DFT results

Task: estimate the r2SCAN result for monoclinic Na3LiPt2O6 in C2/m, No. 12.
Answer: VB1–VB2 splitting 0.08 eV

Task: estimate the r2SCAN+rVV10 result for Rb2BeSiSe4 in Fddd.
Answer: VB1–VB2 splitting 0.00 eV

Task: estimate the r2SCAN+rVV10 result for triclinic C11H12N2S in P-1, No. 2.
Answer: VB1–VB2 splitting 0.01 eV

Q: What does r2SCAN+rVV10 give for chalcopyrite lithium gallium telluride in I-42d, No. 122?
A: The VB1–VB2 splitting is 0.13 eV.

Q: What does r2SCAN give for tetragonal BaAg2O4 in I41/a, No. 88?
A: The VB1–VB2 splitting is 0.00 eV.

Q: What does r2SCAN+rVV10 give for BaYBSe4 in P21/m?
A: The VB1–VB2 splitting is 0.42 eV.

Q: What does r2SCAN give for tetragonal BaNbO2N in P4mm, No. 99?
A: The VB1–VB2 splitting is 0.00 eV.

Q: What does r2SCAN+rVV10 give for monoclinic LaCuSnSe3 in P21/m, No. 11?
A: The VB1–VB2 splitting is 0.05 eV.

Q: What does r2SCAN+rVV10 give for monoclinic C9H10BF3N3P in P21, No. 4?
A: The VB1–VB2 splitting is 0.00 eV.

Task: estimate the r2SCAN result for Cu2ScInO4 in P-3m1.
Answer: VB1–VB2 splitting 0.00 eV

Q: What does r2SCAN+rVV10 give for cubic Cs2SrGeBr6 in Fm-3m, No. 225?
A: The VB1–VB2 splitting is 0.95 eV.

Q: What does r2SCAN+rVV10 give for RbTl2InCl4 in P2/m?
A: The VB1–VB2 splitting is 1.38 eV.

Task: estimate the r2SCAN result for β-magnesium molybdate.
Answer: VB1–VB2 splitting 0.01 eV

Task: estimate the r2SCAN+rVV10 result for RbSn2BrCl4 in I4/mcm.
Answer: VB1–VB2 splitting 0.00 eV

Q: What does r2SCAN+rVV10 give for orthorhombic RbZnAlAs2 in Cmme, No. 67?
A: The VB1–VB2 splitting is 0.39 eV.

Q: What does r2SCAN+rVV10 give for cubic Rb2AgLuI6 in Fm-3m, No. 225?
A: The VB1–VB2 splitting is 0.00 eV.